PET-OMAD-S+D3(BJ) (machine-learned potential) gives C2H6ISb [Pbca] a unit cell volume (Z = 8) of 1006 Å³.
HSE06 gives PdNiAg2Cs2Se4 [Pmm2] a unit-cell volume (Z = 1) of 295.4 Å³ and a volume per atom of 29.54 Å³.
SCAN+rVV10 predicts that Zr2AuAl [I4/mmm] has a volume of the conventional unit cell of 150.2 Å³ and a number of formula units Z of 2.
r²SCAN predicts that cubic perovskite TiBaO3 has a cell volume of 63.88 Å³ and a number of formula units Z of 1.
r2SCAN+rVV10 predicts that ThIr3B2 [P6/mmm] has a volume of the conventional unit cell of 82.98 Å³ and a number of formula units Z of 1.
r²SCAN gives IrRb4O4 [C2/m] a unit cell volume (18 atoms) of 386.0 Å³ and a volume per atom of 21.44 Å³.
r2SCAN+U+rVV10 predicts that CuGd3O6 [P-1] has a unit-cell volume of 132.1 Å³ and a number of atoms in the cell of 10.
GGA-PBEsol predicts that SnSi2 [Cm] has a unit-cell volume of 585.3 Å³ and a number of atoms in the cell of 24.
r²SCAN predicts that WHf2Si2C5 [R3m] has a unit cell volume (hexagonal axes) of 390.7 Å³ and a number of atoms in the cell of 30.
MACE-MPA-0 (machine-learned potential) predicts that MnNi7 [P4/mmm] has a unit cell volume of 89.31 Å³ and a number of atoms in the cell of 8.
GGA-PBEsol predicts that HgTlBr3 [Pm-3m] has a volume of the conventional unit cell of 163.4 Å³ and a number of formula units Z of 1.
vdW-DF-cx predicts that NaCsS [P-6m2] has a unit cell volume of 95.94 Å³ and a number of atoms in the cell of 3.